Computed values

Within r2SCAN+U+rVV10, CoMn2O6 in P-31m, No. 162 is found to have a mean Bader basin volume (Co) of 6.8 Å³, a mean Bader basin volume (Mn) of 6.8 Å³ and a mean Bader basin volume (O) of 12.0 Å³.
ZrPN3 in C2/c was studied in r2SCAN meta-GGA, where its mean Bader basin volume (Zr) equals 10.6 Å³, its mean Bader basin volume (P) equals 3.5 Å³ and its mean Bader basin volume (N) equals 13.7 Å³.
Ce5C2Cl9 in P-1, No. 2 was studied in r2SCAN+U, where its mean Bader basin volume (Ce) equals 20.7 Å³, its mean Bader basin volume (C) equals 14.5 Å³ and its mean Bader basin volume (Cl) equals 28.3 Å³.
Within r2SCAN meta-GGA, La3Ni2B2N3 in I4/mmm, No. 139 is found to have a mean Bader basin volume (La) of 19.3 Å³, a mean Bader basin volume (Ni) of 12.0 Å³, a mean Bader basin volume (B) of 6.5 Å³ and a mean Bader basin volume (N) of 15.2 Å³.
Within r2SCAN+rVV10, C4H8AgNO4S2 in P21/c is found to have a mean Bader basin volume (Ag) of 19.5 Å³, a mean Bader basin volume (C) of 8.3 Å³, a mean Bader basin volume (O) of 15.2 Å³, a mean Bader basin volume (N) of 5.8 Å³, a mean Bader basin volume (H) of 5.2 Å³ and a mean Bader basin volume (S) of 19.8 Å³.
Ta6Nb3Ru in P2_1/m, No. 11 was studied in r2SCAN meta-GGA, where its mean Bader basin volume (Ta) equals 17.5 Å³, its mean Bader basin volume (Nb) equals 16.7 Å³ and its mean Bader basin volume (Ru) equals 19.8 Å³.
Li6Zn3(BO3)4 in P-1, No. 2 was studied in r2SCAN meta-GGA, where its mean Bader basin volume (Li) equals 3.0 Å³, its mean Bader basin volume (Zn) equals 10.8 Å³, its mean Bader basin volume (B) equals 1.6 Å³ and its mean Bader basin volume (O) equals 16.0 Å³.
Within r2SCAN meta-GGA, Ca2AgZn in Amm2, No. 38 is found to have a mean Bader basin volume (Ca) of 16.7 Å³, a mean Bader basin volume (Ag) of 38.2 Å³ and a mean Bader basin volume (Zn) of 34.6 Å³.
Within r2SCAN meta-GGA, NbPd5Zn4 in P4/mmm, No. 123 is found to have a mean Bader basin volume (Nb) of 14.5 Å³, a mean Bader basin volume (Pd) of 16.8 Å³ and a mean Bader basin volume (Zn) of 11.2 Å³.
Within r2SCAN meta-GGA, Mg3Au3Ga8 in Immm, No. 71 is found to have a mean Bader basin volume (Mg) of 7.2 Å³, a mean Bader basin volume (Au) of 23.6 Å³ and a mean Bader basin volume (Ga) of 20.0 Å³.
Within r2SCAN meta-GGA, TiTaMn2 in Fm-3m, No. 225 is found to have a mean Bader basin volume (Ti) of 9.5 Å³, a mean Bader basin volume (Ta) of 15.6 Å³ and a mean Bader basin volume (Mn) of 14.7 Å³.
LaFe2P2 in I4/mmm, No. 139 was studied in r2SCAN meta-GGA, where its mean Bader basin volume (La) equals 21.5 Å³, its mean Bader basin volume (Fe) equals 11.4 Å³ and its mean Bader basin volume (P) equals 20.1 Å³.
Y3AuGa3Ge2 in P-62m was studied in r2SCAN meta-GGA, where its mean Bader basin volume (Y) equals 16.2 Å³, its mean Bader basin volume (Au) equals 24.8 Å³, its mean Bader basin volume (Ga) equals 19.1 Å³ and its mean Bader basin volume (Ge) equals 26.5 Å³.
SrMgPd2Al in I-4m2 was studied in r2SCAN meta-GGA, where its mean Bader basin volume (Sr) equals 19.2 Å³, its mean Bader basin volume (Mg) equals 6.6 Å³, its mean Bader basin volume (Pd) equals 33.1 Å³ and its mean Bader basin volume (Al) equals 12.9 Å³.
Ba2CoInO5 in P2_1, No. 4 was studied in r2SCAN+U, where its mean Bader basin volume (Ba) equals 22.7 Å³, its mean Bader basin volume (Co) equals 10.0 Å³, its mean Bader basin volume (In) equals 12.4 Å³ and its mean Bader basin volume (O) equals 14.8 Å³.
Within r2SCAN meta-GGA, Ti8C4ON3 in R-3m, No. 166 is found to have a mean Bader basin volume (Ti) of 7.8 Å³, a mean Bader basin volume (C) of 12.2 Å³, a mean Bader basin volume (O) of 10.8 Å³ and a mean Bader basin volume (N) of 11.7 Å³.
Mg4MnPt15 in P4/mmm, No. 123 was studied in r2SCAN meta-GGA, where its mean Bader basin volume (Mg) equals 4.9 Å³, its mean Bader basin volume (Mn) equals 9.5 Å³ and its mean Bader basin volume (Pt) equals 18.2 Å³.
Within r2SCAN+rVV10, Bi4InS7 in Cm, No. 8 is found to have a mean Bader basin volume (Bi) of 22.9 Å³, a mean Bader basin volume (In) of 16.3 Å³ and a mean Bader basin volume (S) of 27.0 Å³.
Within r2SCAN meta-GGA, NiAu6Zn12 in R-3m, No. 166 is found to have a mean Bader basin volume (Ni) of 11.3 Å³, a mean Bader basin volume (Au) of 21.2 Å³ and a mean Bader basin volume (Zn) of 13.4 Å³.
SrTeSe3 in Pnma, No. 62 was studied in r2SCAN+rVV10, where its mean Bader basin volume (Sr) equals 21.0 Å³, its mean Bader basin volume (Te) equals 24.4 Å³ and its mean Bader basin volume (Se) equals 34.0 Å³.
Within r2SCAN+rVV10, CaBiO2(NO3) in Imm2, No. 44 is found to have a mean Bader basin volume (Ca) of 14.4 Å³, a mean Bader basin volume (Bi) of 19.5 Å³, a mean Bader basin volume (N) of 6.2 Å³ and a mean Bader basin volume (O) of 15.1 Å³.
Within r2SCAN meta-GGA, KAtO3 in R3m is found to have a mean Bader basin volume (K) of 19.4 Å³, a mean Bader basin volume (At) of 15.2 Å³ and a mean Bader basin volume (O) of 16.5 Å³.
Zn2Al in I4/mmm, No. 139 was studied in r2SCAN meta-GGA, where its mean Bader basin volume (Zn) equals 15.6 Å³ and its mean Bader basin volume (Al) equals 14.0 Å³.
TaCoNi2 in Pmmn, No. 59 was studied in r2SCAN meta-GGA, where its mean Bader basin volume (Ta) equals 12.7 Å³, its mean Bader basin volume (Co) equals 11.7 Å³ and its mean Bader basin volume (Ni) equals 12.0 Å³.